Calculated properties

Formula	Symmetry	Method	Result
Hf5O2N5	Cm	r²SCAN	shortest Hf–N distance 2.05 Å; shortest Hf–O distance 2.17 Å
Ta4Nb5Mo	P4/mmm, no. 123	r²SCAN	shortest Nb–Mo distance 2.80 Å; shortest Ta–Nb distance 2.85 Å
Tl4La3YS8	R-3m, no. 166	r²SCAN+rVV10	shortest Y–S distance 2.78 Å; shortest La–S distance 2.87 Å; shortest Tl–S distance 3.23 Å
TiCu2Zn3	P63/mmc	r²SCAN	shortest Cu–Zn distance 2.41 Å; shortest Zn–Zn bond length 2.70 Å; shortest Ti–Cu distance 2.72 Å
LiCrSnCl6	P-31c, no. 163	r²SCAN+U	shortest Cr–Cl distance 2.37 Å; shortest Li–Cl distance 2.53 Å; shortest Sn–Cl distance 2.85 Å
ScNbCo4	F-43m, no. 216	r²SCAN	shortest Co–Co bond length 2.41 Å; shortest Nb–Co distance 2.83 Å; shortest Sc–Co distance 2.83 Å
Zr2(PO4)3	Pbcn, no. 60	r²SCAN	shortest P–O distance 1.52 Å; shortest Zr–O distance 2.05 Å
Y2Ni3Ir	R-3m	r²SCAN	shortest Ni–Ni bond length 2.52 Å; shortest Ni–Ir distance 2.59 Å; shortest Y–Ir distance 2.97 Å
La8CoIrPd2	P2/m, no. 10	r²SCAN	shortest La–Co distance 2.77 Å; shortest La–Ir distance 2.89 Å; shortest La–Pd distance 2.89 Å
Pd3AgAu12	P4/mmm	r²SCAN	shortest Au–Au bond length 2.87 Å; shortest Pd–Au distance 2.87 Å; shortest Ag–Au distance 2.89 Å
Ba3SrP2N6	P-3m1, no. 164	r²SCAN	shortest P–N distance 1.58 Å; shortest Sr–N distance 2.56 Å; shortest Ba–N distance 2.75 Å
NaFeGaH6	P312, no. 149	r²SCAN	shortest Fe–H distance 1.57 Å; shortest Ga–H distance 1.84 Å; shortest Na–H distance 2.20 Å